Computed values

DFT-HSE06 gives Cd2HgSSe2 (space group Cmc21) a unit cell volume (24 atoms) of 670.7 Å³ and a volume per atom of 27.94 Å³. DFT-PBE predicts that Nb2CSi (space group R-3m) has a unit cell volume (hexagonal axes, 12 atoms) of 171.1 Å³. PET-MAD-S 1.6+D3(BJ) (machine-learned potential) predicts that Rb2Na2Cu2SbP (space group Pm) (remark: doubtful) has a unit cell volume of 203.6 Å³ and a number of formula units Z of 1. DFT (LDA) predicts that CdAlInGeSbAs3 (space group P1) has a unit cell volume of 207.3 Å³ and a number of formula units Z of 1. HISS predicts that MgCd3S4 (space group R3m) has a unit cell volume (hexagonal axes, 24 atoms) of 586.0 Å³. DFT-r2SCAN predicts that La2ZnPdO6 (space group R-3) has a unit cell volume (hexagonal axes, 30 atoms) of 370.8 Å³. DFT-r2SCAN gives Mg2MnNi4Sn (space group I4/mmm) a unit cell volume (16 atoms) of 218.6 Å³ and a volume per atom of 13.66 Å³. PET-MAD-S 1.6 (machine-learned potential) gives Cu2SnSSe2 (space group Cmc21) a unit cell volume of 532.9 Å³ and a number of formula units Z of 4. DFT-PBEsol predicts that Pt2CoNi (space group C2/m) has a unit cell volume of 104.3 Å³, a number of atoms in the cell of 8 and a volume per atom of 13.04 Å³. SevenNet-l3i5 (machine-learned potential) gives diindium pentatelluride (In2Te5) (space group I4/m) a unit cell volume of 525.7 Å³, a number of atoms in the cell of 14 and a volume per atom of 37.55 Å³. PET-OMat-S (machine-learned potential) gives Co6Pd2SiGe3 (space group P3m1) a unit cell volume of 153.0 Å³ and a number of formula units Z of 1. DFT-r2SCAN gives V4GeC2 (space group R-3m) a unit cell volume (hexagonal axes) of 240.7 Å³, a number of atoms in the cell of 21 and a volume per atom of 11.46 Å³.